Compound, Symmetry, System, Method, Remark, Result
magnesium cyanamide (MgCN2), R-3m, uniaxial strain ε = -1% along [0001], rev-vdW-DF2, -, harmonic average of the effective mass of holes over crystal directions 1.187 m_0; strain energy 1.280 meV atom⁻¹; stress along the uniaxial loading direction (positive for tension) -3.526 GPa
PbSiCl6, Fm-3m, -, DFT-PBEsol, doubtful, harmonic average of the effective mass of holes over crystal directions 1.478 m_0
GaAlIn2S4, Cm, -, OFR2, -, harmonic average of the effective mass of holes over crystal directions 0.496 m_0; InAlS2–InGaS2 mixing energy (Ima2 endmembers as reference) 1.803 meV atom⁻¹
Mg2CdZnS4, R3m, -, PBEsol+D3(BJ), -, harmonic average of the effective mass of holes over crystal directions 0.552 m_0
WMo3Se8, P-6m2, "-3% biaxial strain in the (0001) plane, other dimensions held", r²SCAN+D3(BJ), doubtful, harmonic average of the effective mass of holes over crystal directions 1.131 m_0
CH6BF4N3, R3m, at 2 GPa, GAM, -, harmonic average of the effective mass of holes over crystal directions 3.314 m_0
Sr3SiH2, Cmcm, -, DFT-PBEsol, doubtful: the gap is so narrow that the bands may be inverted, harmonic average of the effective mass of holes over crystal directions 0.330 m_0
Ti4PdPtNi2Si4, Pm, on the lattice of Hf4PdPtNi2Si4, TPSS, -, harmonic average of the effective mass of holes over crystal directions 1.165 m_0